Computed values

orthorhombic Au2O(SeO3)2 (space group No. 32) (calculated at 300 K) was studied in r2SCAN+rVV10, where its lattice contribution to the thermal conductivity equals 3.2 W/(m·K), its isotope-pure lattice thermal conductivity (LTC) equals 3.2 W/(m·K), its phonon thermal conductivity for a grain size of 100 nm equals 2.4 W/(m·K), its lattice thermal diffusivity equals 1.5 mm²/s, its isochoric volumetric heat capacity equals 2.18 MJ/(m³ K) and its heat-capacity-weighted anharmonic linewidth-to-frequency ratio in percent equals 1.6. Within HSE06+D3(BJ), a two-dimensional crystal of monoclinic ordered InSbS1.5Te1.5 (space group No. 6) (1L) is found to have a DOS near EF (about ±0.2 eV) of 0.170 states/eV per atom. Within r²SCAN, cubic Nb6WGa (space group No. 200) is found to have a volume per atom of 17.4 Å^3/atom. Within r²SCAN, a neutral tin vacancy (V_Sn) in L21 Ru2CrSn (tin-rich environment) (remark: ends as Ru on Sn's site beside a vacancy of Ru) is found to have a total magnetic moment change ΔM of 2.4 μB. Al4VO7 (space group Cmcm) (at 600 K) was studied in r2SCAN+U, where its 50% thermal conductivity accumulation frequency at 100 nm grain size equals 117 cm-1 and its 90% thermal conductivity accumulation frequency at 100 nm grain size equals 431 cm-1. Within r2SCAN+D4, Ti2GeTe2 (space group P-3c1) is found to have a ΔEf of -0.72 eV/atom. hexagonal CaAlBiO (space group No. 186) was studied in PET-MAD-S 1.6+D3(BJ) (machine-learned potential), where its K0 equals 56 GPa. Within r²SCAN, tetragonal YbMnSb2 (space group No. 129) is found to have a DOS at EF of 0.42 per eV per atom. rhombohedral CuAl4(10-11) (space group No. 166) (12.1 Å thick) was studied in MS-PBEl, where its DOS near EF (about ±0.2 eV) equals 0.335 states/eV per atom. Within r²SCAN, rhombohedral Rb4IO6 (space group No. 167) is found to have a Vzz(I) of -0.80 ×10²¹ V/m², a (Vxx − Vyy)/Vzz at the I site of 0.00, an abs(CQ) for I of 13.3 MHz, an I NQR frequency ν_NQR (highest line) of 3.99 MHz, a Vzz(O) of 12.2 ×10²¹ V/m² and a (Vxx − Vyy)/Vzz at the O site of 0.71. Within r²SCAN, Nb4ZnSnC2 (space group P-6m2) is found to have an unscreened Drude plasma frequency ħω_p of 3.91 eV, a minimum Drude plasma frequency over polarization directions of 3.19 eV, a lowest plasmon excitation energy of 18.21 eV, an absorptance averaged over the solar spectrum in the opaque limit of 43 %, a T_vis of a 10 nm film of 27 % and a width of the energy range where the principal components of Re ε differ in sign of 0.00 eV. Within r2SCAN with HSE06 band edges, potassium-site barium (Ba_K) in monoclinic KHfS2F (space group No. 11) (under the most favorable growth conditions for the defect) (remark: further charges may be stable) is found to have a defect formation energy with EF halfway between the VBM and CBM of -0.86 eV. tilasite (CaMg(AsO4)F) was studied in r²SCAN, where its maximum phonon frequency equals 893 cm-1, its maximum ωLO(Γ) equals 893 cm-1, its first moment of the normalized phonon density of states equals 381 cm-1, its TD derived from the average phonon frequency equals 730 K, its largest phonon band gap equals 173 cm-1 and its ZPE equals 70.8 meV/atom. A two-dimensional crystal of trigonal H2P2ZrO6 (space group No. 147) (1L) was studied in TASK, where its E_vac − E_CBM equals 1.13 eV. Within r²SCAN, SrSiTeO6 (space group P312) (at 600 K) is found to have a median speed of heat-carrying phonons along the lowest-κ direction of 2.2 km/s and a κ-weighted median phonon lifetime for transport along the least conductive direction of 6.0 ps. Within r²SCAN, rhombohedral Y6WS12 (space group No. 148) is found to have a computed E_gap of 0.85 eV. Within r2SCAN+rVV10, cubic NbN(100)/monoclinic AlNbO4(110) (remark: this method failed a lab check: work of separation) is found to have a work of separation (WoS) of 1.40 J m⁻². Within r2SCAN+U+rVV10, monoclinic NaFeCl3 (space group No. 11) is found to have a Néel transition temperature of 11 K, a T_ord (mean field) of 27 K, a Curie–Weiss temperature of 23 K, a magnon bandwidth W of 5.6 meV, a max. magnon speed of 0.43 km/s and a velocity of the slowest spin waves of 0.07 km/s. Within r²SCAN, orthorhombic CdPtRh2O6 (space group No. 65) is found to have a modulus of elasticity in shear of 73.6 GPa, a Young's modulus of elasticity of 198 GPa, a Poisson's ratio σ of 0.34, a calculated density of 8.84 g/cm^3, a bulk modulus of 208 GPa and a universal elastic anisotropy index of 0.76. Within r2SCAN+U, MgZnMoO4 (space group Imma) is found to have a VB1–VB2 splitting in the spin channel of the VBM of 0.93 eV. hexagonal NbMoRuC (space group No. 187) was studied in GGA-PBEsol (remark: without LO-TO splitting), where its highest phonon wavenumber at q = 0 (without LO–TO splitting) equals 671 cm-1. monoclinic RuTe8Cl2 (space group No. 15) was studied in r2SCAN+rVV10, where its electron mass 6° off the a-axis equals 0.28 m0, its electron mass 6° off the ab-plane normal equals 0.69 m0 and its effective mass of electrons along the crystallographic b axis equals 6.6 m0. monoclinic Li2PbGeS3Se (space group No. 8) was studied in HSE06, where its computed lowest direct bandgap equals 2.995 eV and its orientationally averaged effective hole mass (harmonic average) equals 0.478 m0. trigonal Ni2IrTe6 (space group No. 162) was studied in r2SCAN+rVV10 (remark: metallic, and in good metals electrons carry most of the heat), where its K/μ equals 2.06, its longitudinal acoustic velocity equals 3.21 km/s, its shear-wave speed cs equals 1.74 km/s, its mean sound velocity vm equals 1.94 km/s, its Debye temperature θD equals 202 K and its κ_min equals 0.45 W/(m·K).